[PET-MAD-S 1.6 (machine-learned potential)] strontium yttrium lutetium fluoride SrYLuF8 (No. 5): conventional cell volume (22 atoms) = 284.4 Å³, volume per atom = 12.93 Å³
[DFT (r2SCAN)] IrBeAl (I4mm): conventional cell volume = 71.58 Å³, number of formula units Z = 2
[DFT (r2SCAN)] LiMn2Ga (Fm-3m): conventional cell volume (Z = 4) = 229.3 Å³
[DFT (r2SCAN)] HfTa2WC3 (R3m): conventional cell volume (hexagonal axes) = 260.5 Å³, number of atoms in the cell = 21
[DFT (r2SCAN)] Ti3O (R-3m): conventional cell volume (hexagonal axes) = 161.3 Å³, number of formula units Z = 3, volume per atom = 13.44 Å³
[PET-OMat-S (machine-learned potential)] TaV2Fe3 intermetallic (No. 123): conventional cell volume (6 atoms) = 75.49 Å³
[DFT (r2SCAN)] niobium palladium sulfide Nb2PdS4 (No. 12): conventional cell volume = 248.0 Å³, number of formula units Z = 2
[PBE+D3] GdAlO3 perovskite (Pnma): conventional cell volume (20 atoms) = 208.2 Å³, volume per atom = 10.41 Å³
[DFT-PBEsol] As4In8NSb3 (No. 156): conventional cell volume = 461.0 Å³, number of formula units Z = 1
[DFT-PBEsol] yttrium nickel thallium germanide Y2Ni3TlGe4 (No. 115): conventional cell volume (10 atoms) = 170.5 Å³
[DFT (LDA)] barium hafnium oxide Ba2HfO4 (No. 139): conventional cell volume (Z = 2) = 224.7 Å³
[SevenNet-l3i5 (machine-learned potential)] delta-NTa: conventional cell volume = 86.35 Å³, number of atoms in the cell = 8